| crystal | space group | case | method | remark | result |
|---|---|---|---|---|---|
| Sc-Ir-Cu compound Sc6IrCu2 | Immm, No. 71 | - | r²SCAN | - | CIE L* 79; a* (CIELAB colour) -2; b* (CIELAB color) 8; chroma C* 8 |
| rhombohedral yttrium oxyfluoride (0001) on top of rhombohedral strontium cyanamide (11-20) | - | - | r²SCAN+rVV10 with HSE06 band edges | - | valence band discontinuity ΔEv (positive if higher in YOF) -2.06 eV; conduction band discontinuity ΔEc (positive if higher in YOF) 0.192 eV |
| Ra2CrTaO6 | Fm-3m | - | r²SCAN+U | - | unsigned on-site spin magnetic moment (Cr, w/ SOC) 2.49 Bohr magnetons |
| potassium copper telluride K2Cu5Te5 | Cmcm, No. 63 | - | r²SCAN+rVV10 | - | potassium 3p occupation number per atom 6.0; centre of gravity of the occupied K 3p states with respect to the Fermi energy -14.73 eV; copper 3d occupation number per atom 9.8; centre of gravity of the occupied Cu 3d states with respect to the Fermi energy -2.72 eV; tellurium 5s occupation number per atom 1.8; centre of gravity of the occupied Te 5s states with respect to the Fermi energy -11.61 eV |
| La2Ir | P-3m1 | - | r²SCAN+rVV10 | - | calculated bandgap energy 0.00 eV |
| Ti-Pd-Cu compound Ti2Pd3Cu | P4mm, No. 99 | - | r²SCAN | - | Drude plasma energy ħΩ_p 3.83 eV; Fermi-surface rms average of vF 4.89 ×10⁵ m/s; resistivity–mean free path product (ρλ) 17.4 ×10⁻¹⁶ Ω m²; ωp,min 2.65 eV; maximum plasma frequency 4.30 eV; ρ × λ (best axis) 13.7 ×10⁻¹⁶ Ω m² |
| Ca-Au-Li compound CaAuLi | Imm2, No. 44 | P = 3 GPa | HSE06 | - | minimum optical phonon frequency ω_min at the Γ point (imaginary modes negative) 57.29 cm-1 |
| Li4Be3(PO4)3Br | P-43n | - | r²SCAN | signs depend on the cell's orientation | piezo coefficient d14 2.0 pC/N |
| Li2WMo3N6 | P63/mcm | - | r²SCAN | - | mean atomic volume 9.4 Å^3/atom |
| lanthanum palladium germanide LaPd4Ge | Cmmm, No. 65 | - | r²SCAN | - | calculated bandgap energy 0.00 eV |
| Y-Mg-Rh compound YMg5Rh | Cmcm, No. 63 | (0 0 1)-oriented surface, top layer Mg, then Mg and Mg | r²SCAN | - | work function φ 3.57 eV |
| barium zirconium bromide BaZrBr6 | C2/m, No. 12 | - | r²SCAN+rVV10 | - | electron effective mass at 9° from the normal to the bc plane 1.4 m_e; conduction-band effective mass along b 1.9 m_e; electron effective mass at 9° from the c axis 2.9 m_e |